Computed values

[HSE] rhombohedral TbCu₃S₃ in R3̄: mass per unit volume = 5.90 g/cm³, energy above the convex hull of competing phases = -15 meV/atom [experimental value: TbCu3S3 (trigonal, P-3): density = 5.94 g/cm³ (X-ray)]
[r²SCAN] trigonal BaAlSnH in P3m1: mass per unit volume = 4.81 g/cm³, energy above the convex hull of competing phases = -91 meV/atom, atomization energy per atom = 3.42 eV atom⁻¹
[r²SCAN+rVV10] tetragonal Ba₂Zn₂Sb₃As in P4mm: mass per unit volume = 6.18 g/cm³, atomization energy per atom = 3.20 eV atom⁻¹, density of states at the Fermi level = 0.094 per eV per atom
[r²SCAN] rhombohedral Ca₃ZnMnO₆ in R3̄c: mass per unit volume = 4.41 g/cm³, energy above the convex hull of competing phases = -1 meV/atom, atomization energy per atom = 5.22 eV atom⁻¹
[r²SCAN] orthorhombic Ba₂Pd₃Si₅ in Ibam: mass per unit volume = 6.14 g/cm³, atomization energy per atom = 4.56 eV atom⁻¹, density of states at the Fermi level = 0.40 per eV per atom
[r²SCAN] Lu3SiC in Pm-3m: mass per unit volume = 9.45 g/cm³, energy above the convex hull of competing phases = 49 meV/atom, atomization energy per atom = 5.66 eV atom⁻¹, density of states at the Fermi level = 0.39 per eV per atom
[r²SCAN] tetragonal VFe in P4mm: mass per unit volume = 7.01 g/cm³, energy above the convex hull of competing phases = 22 meV/atom, atomization energy per atom = 4.76 eV atom⁻¹, density of states at the Fermi level = 0.51 per eV per atom
[r²SCAN+rVV10] indium arsenide (InAs): mass per unit volume = 5.60 g/cm³, energy above the convex hull of competing phases = -274 meV/atom, atomization energy per atom = 3.21 eV atom⁻¹ [experimental value: density = 5.66 g/cm³ (sphalerite), cohesive energy = 3.1 eV per atom (298 K)]
[r²SCAN+rVV10] rhombohedral PbCuI₃ in R3m: mass per unit volume = 6.08 g/cm³, energy above the convex hull of competing phases = 52 meV/atom, atomization energy per atom = 2.78 eV atom⁻¹
[r²SCAN] La2Cr3O9 in C2/m: mass per unit volume = 5.91 g/cm³, energy above the convex hull of competing phases = 116 meV/atom, atomization energy per atom = 5.84 eV atom⁻¹, density of states at the Fermi level = 0.36 per eV per atom
[r²SCAN+D4] monoclinic BiSc₂Se₃I₃ in P2₁/m: mass per unit volume = 5.04 g/cm³, energy above the convex hull of competing phases = 33 meV/atom
[r²SCAN] Ti2Hg2C in P63/mmc: mass per unit volume = 10.15 g/cm³, atomization energy per atom = 4.11 eV atom⁻¹, density of states at the Fermi level = 0.335 per eV per atom
[r²SCAN] orthorhombic VCoB in Pnma: mass per unit volume = 7.16 g/cm³, energy above the convex hull of competing phases = 103 meV/atom, atomization energy per atom = 5.70 eV atom⁻¹, density of states at the Fermi level = 0.76 per eV per atom
[r²SCAN] tetragonal RaPd₂P₂ in P4/mmm: mass per unit volume = 7.60 g/cm³, energy above the convex hull of competing phases = -7 meV/atom, atomization energy per atom = 4.13 eV atom⁻¹, density of states at the Fermi level = 0.21 per eV per atom
[GGA-PBEsol] cubic RhSiP in F4̄3m: mass per unit volume = 6.00 g/cm³, density of states at the Fermi level = 0.43 per eV per atom
[r²SCAN+U] monoclinic Rb₂CuNiF₆ in C2: mass per unit volume = 4.91 g/cm³
[r²SCAN] trigonal potassium lanthanum hexacyanoferrate(II) (KLaFe(CN)₆) in P3̄1c: mass per unit volume = 2.36 g/cm³, energy above the convex hull of competing phases = 130 meV/atom, atomization energy per atom = 5.92 eV atom⁻¹
[r²SCAN+U] rhombohedral lanthanum ferrite in R3̄c: mass per unit volume = 6.63 g/cm³ [experimental value: LaFeO3 (orthorhombic perovskite, Pbnm setting, Pnma): density = 6.656 g/cm³ (X-ray density)]
[GGA-PBEsol] antifluorite lithium selenide, uniaxial strain ∥ [001]: +0.8%: mass per unit volume = 2.919 g/cm³, mean nearest-neighbour distance = 2.579 Å, shortest Se nearest-neighbour distance = 2.579 Å, d_max from Se to its first coordination shell = 2.579 Å, mean transverse strain ε_trans = -0.170 % [experimental value: unstrained Li2Se (fluorite, Fm-3m): density = 2.83 g/cm³ (X-ray)]
[r²SCAN+rVV10] triclinic H₄P₃O₂Br₇ in P1: mass per unit volume = 3.02 g/cm³, energy above the convex hull of competing phases = 100 meV/atom, atomization energy per atom = 2.82 eV atom⁻¹
[r²SCAN+rVV10] trigonal Y₃As₂Te in P3̄m1: mass per unit volume = 5.81 g/cm³, energy above the convex hull of competing phases = 1 meV/atom, atomization energy per atom = 5.42 eV atom⁻¹, density of states at the Fermi level = 0.23 per eV per atom
[r²SCAN+U+rVV10] tetragonal Sr₂CoO₂Cl₂ in I4/mmm: mass per unit volume = 4.55 g/cm³, energy above the convex hull of competing phases = -38 meV/atom
[r²SCAN+rVV10] monoclinic InBO₂ in P2₁: mass per unit volume = 4.13 g/cm³, energy above the convex hull of competing phases = 129 meV/atom, atomization energy per atom = 5.58 eV atom⁻¹
[r²SCAN] trigonal HgTa₂O₆ in P3̄1m: mass per unit volume = 9.25 g/cm³, energy above the convex hull of competing phases = 56 meV/atom, atomization energy per atom = 6.17 eV atom⁻¹